ZnSiN2 in I-42d by PET-MAD-S 1.6 (machine-learned potential) => Hill-averaged shear modulus G<sub>H</sub> 121.3 GPa, Young's modulus E in the Hill approximation 303.8 GPa, elastic tensor component C<sub>11</sub> 310.4 GPa, elastic tensor component C<sub>12</sub> 145.3 GPa, elastic tensor component C<sub>13</sub> 160.2 GPa, elastic tensor component C<sub>33</sub> 290.3 GPa